{"compound": "CoCuGa2Ir2Ti2", "space_group": "P-4m2", "method": "MACE-MPA-0 (machine-learned potential)", "heat of formation [eV/atom]": -0.58}
{"compound": "Ni3PdTi3", "space_group": "P63/m", "method": "DFT (r2SCAN)", "average Bader volume of Ti [Å³]": 10.3, "average Bader volume of Ni [Å³]": 14.0, "average Bader volume of Pd [Å³]": 21.7}
{"compound": "Ca4H2O11Si3", "space_group": "Ama2", "method": "DFT (r2SCAN)", "average Bader volume of Ca [Å³]": 11.9, "average Bader volume of H [Å³]": 2.2, "average Bader volume of Si [Å³]": 2.8, "average Bader volume of O [Å³]": 16.4}
{"compound": "BaHf2O6Sr", "space_group": "R3", "system": "strained +0.75% in shear between [0001] and [11-20]", "method": "DD-RSH-CAM", "theoretical min. direct gap [eV]": 7.605}
{"compound": "KNbO3 (potassium niobium oxide)", "space_group": "Pm-3m", "experimental value": "KNbO3 (orthorhombic, Amm2): bulk modulus 143 GPa (300 K, isothermal, Murnaghan fit to 12 GPa, high-pressure X-ray diffraction)", "method": "DFT (r2SCAN)", "compression modulus [GPa]": 195}
{"compound": "C6Ta5Ti", "space_group": "C2/m", "method": "DFT (r2SCAN)", "elastic stiffness constant C44 [GPa]": 257, "elastic stiffness constant C55 [GPa]": 259, "elastic stiffness constant C66 [GPa]": 224, "elastic stiffness constant C15 [GPa]": -44.0, "elastic stiffness constant C25 [GPa]": 41.9, "elastic stiffness constant C35 [GPa]": 1.3}
{"compound": "Ge6Os7Tm4", "space_group": "Im-3m", "method": "DFT (r2SCAN)", "bulk modulus of elasticity [GPa]": 187}
{"compound": "AcMgTlH", "space_group": "P4/nmm", "method": "DFT (r2SCAN)", "Ac 6d contribution to N(EF) in states per eV per Ac atom": 0.54, "Ac 5f contribution to N(EF) in states per eV per Ac atom": 0.11, "Tl 6s contribution to N(EF) in states per eV per Tl atom": 0.014, "Tl 6p contribution to N(EF) in states per eV per Tl atom": 0.80, "H 1s contribution to N(EF) in states per eV per H atom": 0.016}
{"compound": "Cu3GaCr8Se16", "space_group": "R3m", "method": "DFT (r2SCAN)", "Cu 3d contribution to N(EF) in states per eV per Cu atom": 0.42, "Ga 4s contribution to N(EF) in states per eV per Ga atom": 0.005, "Ga 4p contribution to N(EF) in states per eV per Ga atom": 0.019, "Cr 3d contribution to N(EF) in states per eV per Cr atom": 0.19, "Se 4p contribution to N(EF) in states per eV per Se atom": 0.35}
{"compound": "Sc(NH3)Cl3", "space_group": "P-1", "method": "r²SCAN+rVV10", "elastic stiffness constant C45 [GPa]": 2.3, "elastic stiffness constant C46 [GPa]": -1.8, "elastic stiffness constant C56 [GPa]": -3.4}
{"compound": "KNa4CuO2Se", "space_group": "P4/mmm", "method": "DFT (r2SCAN)", "average Bader volume of K [Å³]": 18.3, "average Bader volume of Na [Å³]": 10.6, "average Bader volume of Cu [Å³]": 33.3, "average Bader volume of O [Å³]": 19.8, "average Bader volume of Se [Å³]": 48.2}
{"compound": "Ga3Sc5", "space_group": "C2/m", "method": "DFT (r2SCAN)", "Sc 3d contribution to N(EF) in states per eV per Sc atom": 0.94, "Ga 4s contribution to N(EF) in states per eV per Ga atom": 0.019, "Ga 4p contribution to N(EF) in states per eV per Ga atom": 0.42}
{"compound": "ZnTe(110)/hexagonal BN(0001) interface, coincidence cell 2", "method": "r²SCAN+rVV10", "interfacial work of separation [J m-2]": 0.220, "closest atomic contact across the interface [Å]": 3.58, "interfacial dipole shift [eV]": 0.206}
{"compound": "Pmn21 WTe2(001) on F-43m AlP(110)", "method": "r²SCAN+rVV10", "remark": "this method failed a lab check: work of separation", "interfacial work of separation [J m-2]": 0.25}
{"compound": "MgMn2Hg2Te5", "space_group": "Cm", "system": "spins ferromagnetic", "method": "hybrid DFT (HSE06)", "net magnetization [μB/atom]": 1.00}
{"compound": "Pd2PtTe6", "space_group": "R-3", "method": "hybrid DFT (HSE06)", "remark": "doubtful: it includes the strain energy of another functional's geometry", "heat of formation [eV/atom]": -0.43}
{"compound": "BaRuZn3", "space_group": "Imma", "method": "DFT (r2SCAN)", "absorption cross section per unit volume of a small sphere in water from 400 to 700 nm [μm²/μm³]": 24, "absorption cross section per unit volume of a small sphere in water from 700 to 1350 nm [μm²/μm³]": 7.3}
{"compound": "BiCo4O8", "space_group": "C2/m", "method": "r²SCAN+U", "K/G": 1.84, "vl [km/s]": 5.98, "vt [km/s]": 3.36, "average speed of sound [km/s]": 3.74, "Debye temperature θD [K]": 491, "κ_min [W/m·K]": 1.4}
{"compound": "Ge2MnPt9", "space_group": "P4/mmm", "method": "DFT (r2SCAN)", "Mn 3d contribution to N(EF) in states per eV per Mn atom": 0.089, "Pt 5d contribution to N(EF) in states per eV per Pt atom": 0.71, "Ge 4s contribution to N(EF) in states per eV per Ge atom": 0.017, "Ge 4p contribution to N(EF) in states per eV per Ge atom": 0.048}
{"compound": "HfTe3(001)/monoclinic MoO2(010) interface", "method": "r²SCAN+rVV10", "interfacial work of separation [J m-2]": 0.33, "closest atomic contact across the interface [Å]": 3.15, "ΔΦ (HfTe3 relative to MoO2) [eV]": -1.43}
{"compound": "CdF2(110)/CdTe(110) interface", "method": "r²SCAN+rVV10", "interfacial work of separation [J m-2]": 0.553, "closest atomic contact across the interface [Å]": 2.19, "interfacial dipole shift [eV]": -0.602}
{"compound": "B10Ba4ClF2NaO18", "space_group": "P21/c", "method": "DFT (r2SCAN)", "elastic stiffness constant C44 [GPa]": 22.4, "elastic stiffness constant C55 [GPa]": 61.3, "elastic stiffness constant C66 [GPa]": 21.1, "elastic stiffness constant C15 [GPa]": -4.9, "elastic stiffness constant C25 [GPa]": 11.7, "elastic stiffness constant C35 [GPa]": 6.9}
{"compound": "Ca4N2S", "space_group": "Cmcm", "system": "(001) surface, ending in Ca over N, from the bulk band edges", "method": "hybrid DFT (HSE06)", "surface ionization potential (IP) [eV]": 2.77}
{"compound": "Co2FeSn3", "space_group": "Pmma", "method": "DFT (r2SCAN)", "pressure coefficient of the highest-frequency mode [cm-1/GPa]": 4.9, "mode Grüneisen parameter γ of the highest optical phonon": 1.85, "γ_min for phonon modes with ω ≥ 50 cm-1": 0.0, "modulus of volume elasticity [GPa]": 102}